First-principles data

When CuPt-ordered InGaP2 (space group R3m) is calculated with Boltzmann equation in r2SCAN+rVV10, the wave-like tunneling fraction of the lattice thermal conductivity at room temperature from the Boltzmann transport equation with r2SCAN is 0.20 %, the ratio of largest to smallest principal lattice thermal conductivity at room temperature from the phonon Boltzmann equation at the r²SCAN level is 1.11, the lattice thermal conductivity along the least conductive direction at room temperature (BTE, r2SCAN) is 41.60 W/(m K), the mean phonon Γ/ω at room temperature (r2SCAN BTE) is 0.46 % and the isotropically averaged lattice contribution to the thermal conductivity at room temperature (vdW-corrected r2SCAN) is 44.7 W/(m K). When orthorhombic Cd₃Se₄TeZn₂ (space group Imm2) is calculated with Boltzmann equation in r2SCAN+rVV10, the wave-like tunneling fraction of the lattice thermal conductivity at room temperature from the Boltzmann transport equation with r2SCAN is 4.61 %, the ratio of largest to smallest principal lattice thermal conductivity at room temperature from the phonon Boltzmann equation at the r²SCAN level is 1.35, the lattice thermal conductivity along the least conductive direction at room temperature (BTE, r2SCAN) is 2.60 W/(m K), the mean phonon Γ/ω at room temperature (r2SCAN BTE) is 2.32 % and the r2SCAN BTE lattice thermal conductivity at room temperature, averaged over x, y and z is 2.97 W/(m K).